Formula, Symmetry, System, Functional, Lattice thermal conductivity along c at 300 K by the Boltzmann equation in HSE06 [W/(m K)], measured
AgGaTe2, #122, temperature: 300, HSE, 2.06, "thermal conductivity 1 W/(m K) (chalcopyrite, 300 K)"
NaCuO2, #12, temperature: 300, HSE, 5.18, -